First-principles data

compound  space group  functional  volume of the unit cell (Z = 4) [Å³]
orthorhombic Ba2SrAg  Pnma, orthorhombic  r2SCAN  765.9
cubic Hf2Ir6B  Fm-3m, cubic  r2SCAN  520.9